| Formula | Space group | System | Theory | Remark | Result |
|---|---|---|---|---|---|
| CaCo2Zn | R3m | - | DFT (r2SCAN) | - | Ca local moment -0.09 μ_B; Zn local moment -0.05 μ_B |
| BiScTe3 | R3m | F replacing Te (F(Te)), position 3a, x/a = 0, y/b = 0, z/c = 0.82 | r²SCAN+rVV10 with HSE06 band edges | - | (1+/1-) level relative to the valence band maximum 0.90 eV; (1+/1-) level's depth below the conduction band minimum 0.38 eV |
| Na2SnGeO5 | P4/nmm | - | r²SCAN shifted to the HSE06 gap | - | E_onset (direct absorption, α = 1/μm) 3.77 eV; calculated onset energy in excess of the band gap E_g 0.03 eV; E_onset (direct absorption, α = 10/μm) 4.90 eV; absorption coefficient at 589 nm from direct transitions 0.00 per μm; maximum theoretical PV efficiency for a 0.5-micrometer-thick absorber (direct absorption only) 0.3 % |
| Na2NpGeTe4 | P2/m | - | r²SCAN+rVV10 | - | energy above the hull (EAH) 65 meV/atom; E_coh per atom 3.52 eV atom⁻¹; crystallographic density D_x 5.89 g cm⁻³; heat of formation with spin-orbit effects included -0.854 eV atom⁻¹ |
| CrRh3 | Pm-3m | - | rVV10 | - | near-Fermi-level density of states (DOS, window half-width ≈ 0.2 eV) 1.010 states/eV per atom; ⟨v_F⟩ 4.564 10⁵ m/s; spin polarization near the Fermi level 36.99 %; maximum site-projected spin moment 1.880 μ_B |
| Tb2Mg | I4/mmm | - | DFT (r2SCAN) | - | bulk elastic modulus 38 GPa |
| ScHf2Co4Si4 | C2/m | Zr replacing Hf (Zr(Hf)), 1 of 6 replaced | PET-OMAD-S (machine-learned potential) | - | energy of substitution -0.03 eV |
| Sr2YAg | P4mm | - | DFT (r2SCAN) | - | average net Bader charge per Sr atom 0.75 e; average net Bader charge per Y atom 0.53 e; average net Bader charge per Ag atom -2.04 e |
| YbHg | Pm-3m | - | DFT (r2SCAN) | - | second-order elastic constant C11 76.5 GPa; second-order elastic constant C12 42.0 GPa; second-order elastic constant C44 35.6 GPa |
| Ti3Cu4 | I4/mmm | - | AM05 | - | calculated band-gap energy 0.00 eV |
| KAgNpBr6 | P-31c | - | r²SCAN+rVV10 | - | saturation magnetization 0.11 T |
| Cs2CuSbBr6 | Fm-3m | - | hybrid DFT (HSE06) | - | calculated smallest direct gap 2.40 eV; calculated band gap including spin-orbit coupling 1.10 eV; calculated direct band gap with SOC 2.35 eV |
| C14H26Cl8Cu2N4O2 | P-1 | - | r²SCAN+rVV10 | - | average Bader volume of N 11.7 Å³; average Bader volume of H 4.2 Å³; average Bader volume of Cu 11.7 Å³; average Bader volume of C 9.5 Å³; average Bader volume of O 14.7 Å³; average Bader volume of Cl 31.2 Å³ |
| La2Pd2Cu15 | R-3m | - | DFT (r2SCAN) | - | average Bader volume of La 20.2 Å³; average Bader volume of Pd 16.4 Å³; average Bader volume of Cu 13.3 Å³ |
| Ba6RhP2I3 | C2/m | - | r²SCAN+rVV10 | - | effective mass of electrons at an angle of 12° to [10−1] 1.1 m_e; effective mass of electrons at an angle of 8° to [101] 1.4 m_e; electron m* (∥ b) 1.6 m_e |
| Ba3MgH8 | P63mc | - | hybrid DFT (HSE06) | - | calculated smallest direct gap 3.96 eV; calculated band gap including spin-orbit coupling 3.62 eV |
| Fe3Co | I4/mmm | - | DFT (r2SCAN) | - | bulk elastic modulus 199 GPa |
| Sc6Cu2In | Immm | - | DFT (r2SCAN) | - | average Bader volume of Sc 16.0 Å³; average Bader volume of Cu 27.0 Å³; average Bader volume of In 41.2 Å³ |
| MgPd6Ga8 | R-3 | (0001)-oriented surface, slab thickness = 10.3 Å | hybrid DFT (HSE06) | doubtful | near-Fermi-level density of states (DOS, window half-width ≈ 0.2 eV) 0.251 states/eV per atom |
| CuP4Se4I | Cmce | T = 300 K | r²SCAN+rVV10 | - | lattice thermal conductivity (κ_l) along [100] 1.3 W/(m·K); lattice thermal conductivity κ_l in the b direction 0.45 W/(m·K); c-axis lattice thermal conductivity 0.86 W/(m·K) |
| Cu2InScO4 | P2/m | at the lattice parameters of Cu2InAlO4 | BLYP | - | calculated direct gap E_g,dir 1.842 eV |
| C10H13Br2N | Fdd2 | - | r²SCAN+rVV10 | - | electron band mass 5.10 m_e |
| Fe14GaSi | P4/mmm | - | DFT (r2SCAN) | - | enthalpy of formation -0.04 eV atom⁻¹ |
| La2ZnSi3 | Fmmm | - | DFT (r2SCAN) | - | real permittivity ε′ at 633 nm 0.74; Im(ε) at 633 nm 13 |
| Li2PbO3 (lithium metaplumbate) | - | (010)-cut slab, thickness ≈ 14 Å, Cr substituted for the outermost Pb | DFT-PBEsol | - | electron affinity χ 5.02 eV |
| HfMo31S64 | P-6m2 | - | r²SCAN+rVV10 | - | total magnetic moment per atom 0.00 μ_B/atom |
| Rb2CaH4 | I4/mmm | - | DFT (r2SCAN) | without LO-TO splitting | highest Γ-point phonon frequency 1162 1/cm |
| NiPd(BO3)2 | R-3 | - | r²SCAN+U | - | energy above the hull (EAH) 0.0 meV/atom; crystallographic density D_x 5.22 g cm⁻³ |
| LaSc3Te6 | P21/m | - | r²SCAN+rVV10 | - | K/G 2.07; longitudinal wave velocity 3.93 km/s; transverse elastic wave velocity v_t 2.13 km/s; average acoustic velocity 2.38 km/s; θ_D 228 K; minimum lattice thermal conductivity 0.47 W/(m·K) |
| VFeOsAl | F-43m | neutral Al vacancy defect (Va(Al)) | DFT (r2SCAN) | - | change in total supercell magnetisation on introducing a vacancy 3.11 μ_B |
| LaY2ZrO | P4/mmm | - | DFT (r2SCAN) | - | V_zz(La) -17.0 ×10²¹ V/m²; η_Q(La) 0.00; abs(C_Q) for La 84.6 MHz; La NQR frequency ν_NQR (highest line) 18.1 MHz; V_zz(Y) -7.35 ×10²¹ V/m²; η_Q(Y) 0.25 |
| Pd6PtCu | P4/mmm | - | DFT (r2SCAN) | - | N(E_F) 1.22 per eV per atom |